Computed values

With DFT-r2SCAN, we obtain for NaI<sub>3</sub>Br<sub>3</sub> [P1] a total magnetic moment of 0.00 μB/formula unit.